Computed values

Crystal	Symmetry	Functional	Remark	Result	experiment
CePt4Al4	Cmme	DFT-r2SCAN	-	highest magnetic moment on any atom 0.95 μB; net magnetization 0.00 T; magnitude of the spin polarization at the Fermi level 0.0 %; E(lowest non-FM order) − E(FM) -16 meV per magnetic atom	-
SrCo(BO3)2	R-3	r2SCAN+U	-	net spin moment 0.0 μ_B/atom	-
TiCo6Si6	P6/mmm	DFT-PBEsol	-	volume 11 Å³/atom	-
YFeO3	P63cm	r2SCAN+U	the magnetic order is undecided	highest magnetic moment on any atom 3.86 μB; net magnetization 0.00 T; E(lowest non-FM order) − E(FM) -133 meV per magnetic atom	YFeO3 (Pnma): saturation magnetisation 0.011 T (300 K, weak ferromagnet, canted sublattices)